Calculated properties

ZrInSe2 (R-3m)
functional: r2SCAN+rVV10
conventional cell volume (hexagonal axes): 307.3 Å³
number of formula units Z: 3

ordered Ta0.5Nb0.5W0.5Mo0.5 (Cmmm)
functional: r²SCAN
unit cell volume (16 atoms): 268.2 Å³
volume per atom: 16.76 Å³

SrZnC2O6 (P-4n2)
functional: r²SCAN
unit-cell volume (Z = 2): 267.6 Å³

ordered LuSe0.5S0.5 (P4/mmm)
functional: PBE
conventional cell volume: 83.93 Å³
number of atoms in the cell: 4

AlInScN3 (P4mm)
functional: PET-OMat-S (machine-learned potential)
unit-cell volume (12 atoms): 134.4 Å³

InBr3 (C2/m)
functional: r2SCAN+rVV10
unit cell volume (16 atoms): 494.7 Å³
volume per atom: 30.92 Å³

Pt3S2Se4 (P3m1)
functional: rVV10
unit cell volume: 187.5 Å³
number of formula units Z: 1
volume per atom: 20.83 Å³

AlHg2AgSe4 (I-42m)
functional: r2SCAN+rVV10
cell volume (16 atoms): 424.8 Å³

Al7As4Sb3 (R3)
functional: LDA
unit-cell volume (hexagonal axes, 42 atoms): 1055 Å³

Cu3Tb7Te12 (P1)
functional: r2SCAN+rVV10
conventional cell volume (22 atoms): 676.9 Å³

NiCoV4O12 (C2)
functional: r2SCAN+U
cell volume (Z = 2): 476.6 Å³

CoP2O6 (P42/mnm)
functional: PBEsol
volume of the conventional unit cell: 146.2 Å³
number of atoms in the cell: 18
volume per atom: 8.123 Å³

Sc2B (R-3m)
functional: r²SCAN
volume of the conventional unit cell (hexagonal axes): 310.9 Å³
number of atoms in the cell: 18

CaF2 (Fm-3m)
functional: PET-MAD-S 1.6 (machine-learned potential)
volume of the conventional unit cell (Z = 4): 162.0 Å³

P4S3 (R3m)
functional: r2SCAN+rVV10
volume of the unit cell (hexagonal axes): 505.1 Å³
number of atoms in the cell: 21

MoTi2Ge2Si4 (C222)
functional: r²SCAN
volume of the unit cell (Z = 2): 257.7 Å³
volume per atom: 14.31 Å³

Pt5Ge (P-1)
functional: PET-OMAD-S (machine-learned potential)
unit-cell volume: 90.20 Å³
number of formula units Z: 1

PtCo (P2/m)
functional: SevenNet-l3i5 (machine-learned potential)
volume of the unit cell (6 atoms): 81.28 Å³

cubic Laves phase NaAu2
functional: PBE
cell volume (Z = 8): 499.8 Å³
volume per atom: 20.83 Å³

Ba2SrSi (I-4)
functional: r²SCAN
volume of the conventional unit cell: 1322 Å³
number of formula units Z: 8
volume per atom: 41.30 Å³

Li3Ge (Immm)
functional: optPBE-vdW
cell volume (Z = 2): 120.8 Å³
volume per atom: 15.10 Å³

CuCo3NbTa (R3m)
functional: HSE06
unit cell volume (hexagonal axes, Z = 3): 226.8 Å³

BiSbTe2Se (R3m)
functional: PET-OMat-S+D3(BJ) (machine-learned potential)
volume of the conventional unit cell (hexagonal axes): 465.8 Å³
number of formula units Z: 3

half-Heusler CuMnSb
functional: PBE
unit-cell volume: 226.0 Å³
number of formula units Z: 4